First-principles data

Compound & Space group & Case & Functional & Remark & Result & expt. \\
\hline
cubic Ti$_{6}$ZnSi & No. 200 & - & PET-OMAD-S (machine-learned potential) & - & enthalpy of formation -0.32 eV atom⁻¹ & - \\
rhombohedral cadmium bromide & No. 166 & two-dimensional structure, number of layers: 3 & r²SCAN+rVV10 & - & cleavage energy E$_{cl}$ 0.21 J m-2 & - \\
tetragonal ZrMn$_{2}$B$_{2}$ & No. 139 & $\mathrm{V_{Zr}}$[0], pure-element reservoirs, 25-atom supercell & PET-OMat-S (machine-learned potential) & - & E$_{f}$ 5.27 eV & - \\
Sr5Sb3 & P63/mcm & - & HSE06 hybrid DFT & - & computed band gap 0.00 eV & - \\
monoclinic Gd$_{2}$ZnTiO$_{6}$ & No. 14 & - & r2SCAN meta-GGA & - & volume 11.7 Å³/atom & - \\
tetragonal LaPd$_{4}$In$_{6}$ & No. 121 & - & r2SCAN meta-GGA & - & reflectance at 450 nm 58 %; reflectance at 550 nm 57 %; reflectance at 633 nm 61 %; reflectance at 650 nm 61 % & - \\
tetragonal BaMgBiF & No. 129 & $\mathrm{V_{Bi}}$ & r²SCAN+rVV10 with HSE06 band edges & - & E$_{ZPL}$ (hole capture, initial charge 0) 1.14 eV; reorganization energy for hole capture by the q = 0 defect 0.26 eV; average phonon energy ⟨ħω⟩ for hole trapping at a defect of charge 0 23 meV; HR factor S, lower limit (h⁺ capture, charge state 0) 11.2; classical hole capture barrier from the configuration coordinate diagram (initial charge 0) 0.75 eV; PL peak position for radiative hole capture by the 0 charge state 0.88 eV & - \\
chalcopyrite cadmium tin arsenide & - & - & rev-vdW-DF2 & - & enthalpy of formation -0.11 eV atom⁻¹ & formation enthalpy = -60.7 kJ/mol, or -0.157 eV/atom \\
ScAl2F9 & P-3m1 & - & r2SCAN meta-GGA & - & Fröhlich α (holes) 9.13; effective LO phonon energy ħω_LO 72 meV & - \\
monoclinic TiPd$_{2}$Au$_{4}$ & No. 12 & - & r2SCAN meta-GGA & - & computed band gap in the presence of spin-orbit coupling 0.00 eV & - \\
MgGaAlO4 & P4122 & - & r2SCAN meta-GGA & - & largest longitudinal component of the piezoelectric stress tensor in any direction 0.00 C/m2; longitudinal piezoelectric d constant maximised over direction 0.0 pC/N; max. shear d coefficient 0.1 pC/N; abs(d$_{h}$) 0.0 pC/N; maximum longitudinal piezoelectric voltage coefficient g$_{33}$* 0.0 mV m/N; max. thickness-mode k² 0.0 % & - \\
monoclinic La$_{2}$ScZrN$_{4}$ & No. 10 & - & r2SCAN meta-GGA & - & bulk modulus B 174 GPa & - \\
sphalerite (zinc sulphide) & - & - & SCAN & - & bulk modulus B 83 GPa & bulk modulus = 77.6 GPa (zincblende) \\
monoclinic AgMnS$_{2}$ & No. 12 & - & r2SCAN meta-GGA & has imaginary modes; without LO-TO splitting & highest-frequency Γ mode without LO–TO splitting 359 cm^-1 & - \\
tetragonal CaPdPtAl$_{2}$ & No. 129 & - & r2SCAN meta-GGA & - & absorptive part of the interband relative permittivity at 0.5 eV 105; absorptive part of the interband relative permittivity at 0.75 eV 74; absorptive part of the interband relative permittivity at 1 eV 37; absorptive part of the interband relative permittivity at 1.25 eV 28; absorptive part of the interband relative permittivity at 1.5 eV 18; absorptive part of the interband relative permittivity at 2 eV 11 & - \\
La2PdZn3Ga4 & P-4m2 & - & r2SCAN meta-GGA & metallic, and in good metals electrons carry most of the heat & Pugh's ratio B/G 2.11; longitudinal sound velocity 4.37 km s⁻¹; v$_{t}$ 2.35 km s⁻¹; Debye sound velocity v$_{D}$ 2.63 km s⁻¹; characteristic Debye temperature Θ 290 K; minimum lattice contribution to the thermal conductivity 0.70 W m-1 K-1 & - \\
LaPO$_{4}$(010)/Pd(001) interface & - & - & r²SCAN+rVV10 & this method failed a lab check: a work of adhesion's change between two substrates & work of separation 0.77 J m-2; work of adhesion W$_{ad}$ (at most 2γ_metal) 0.77 J m-2; angle of contact 129 ° & - \\
tetragonal TiAg$_{2}$ & No. 129 & - & r2SCAN meta-GGA & without LO-TO splitting & highest-frequency Γ mode without LO–TO splitting 297 cm^-1 & - \\
triclinic C$_{13}$H$_{11}$NO$_{3}$S & No. 2 & - & r²SCAN+rVV10 & - & effective hole mass along a direction 11 degrees from the crystallographic b axis 3.2 m₀; hole effective mass at 4° from the a axis 8.3 m₀; hole effective mass m$_{h}$* at 3° from the (001) normal 37 m₀ & - \\
monoclinic CoPtAl$_{2}$ & No. 4 & - & HSE06 hybrid DFT & - & volume 13.7 Å³/atom & - \\
monoclinic La$_{3}$YCo & No. 12 & - & r2SCAN meta-GGA & - & n(Co 3d) per atom summed over filled states 7.9; centre of gravity of the occupied Co 3d states with respect to the Fermi energy -1.94 eV & - \\
PrMg(110) [Pm$\bar{3}$m] on La$_{2}$O$_{2}$Se(0001) [P$\bar{3}$m1], coincidence cell 4 & - & - & r²SCAN+rVV10 & - & shortest nearest-neighbor distance across the interface 2.09 angstrom; interface dipole Δ 1.28 eV & - \\
hexagonal Y$_{3}$Mg$_{3}$PdCuGa & No. 174 & - & r2SCAN meta-GGA & - & single-crystal elastic constant C11 91.1 GPa; single-crystal elastic constant C12 43.5 GPa; single-crystal elastic constant C13 62.1 GPa; single-crystal elastic constant C33 85.4 GPa; single-crystal elastic constant C44 44.4 GPa & - \\
rhombohedral K$_{3}$La$_{3}$CeS$_{8}$ & No. 166 & - & r²SCAN with spin–orbit coupling & - & valence-band spin splitting 0.00 meV; coefficient α of the SOC-induced valence-band spin splitting 0.00 eV Å; spin-splitting energy ΔE (CB) 0.00 meV; CB spin-splitting coefficient α 0.00 eV Å & - \\
tetragonal Nb$_{2}$FePtSn$_{2}$ & No. 122 & (100) in-plane biaxial strain of -1.5% & r²SCANh & - & computed band gap 1.11 eV & - \\
monoclinic CsInS$_{2}$ & No. 15 & - & DFT (PBEsol) & - & average high-frequency dielectric constant 3.969; n$_{∞}$ (orientational average) 1.992 & - \\
MnAu3 & Pm-3m & (111) surface & r2SCAN meta-GGA & - & specific surface energy 0.92 J m-2 & - \\
orthorhombic Cu$_{14}$ZnAl & No. 38 & - & r2SCAN meta-GGA & - & g(E$_{F}$) 0.31 per eV per atom & - \\
orthorhombic La$_{4}$Ni$_{3}$Zn & No. 25 & - & r2SCAN meta-GGA & - & volume 24.0 Å³/atom & - \\
monoclinic Sr$_{3}$PtI$_{3}$ & No. 11 & - & r²SCAN+rVV10 & - & n(Pt 5d) per atom summed over filled states 9.6; centre of gravity of the occupied Pt 5d states with respect to the Fermi energy -2.93 eV; n(I 5p) per atom summed over filled states 5.7; centre of gravity of the occupied I 5p states with respect to the Fermi energy -4.30 eV & - \\
triclinic Sr$_{15}$Cu$_{8}$InIr$_{8}$O$_{48}$ & No. 1 & - & r²SCAN+U & the magnetic order is undecided & magnetic moment 0.00 μ_B/atom & - \\
tetragonal AuAg$_{8}$ & No. 139 & (001) in-plane biaxial strain of +0.5% & r2SCAN meta-GGA & - & N(E) within ~0.2 eV of E$_{F}$ 0.260 states/eV per atom; strain energy 0.142 meV/atom; mean biaxial stress (tension positive) 0.409 GPa & - \\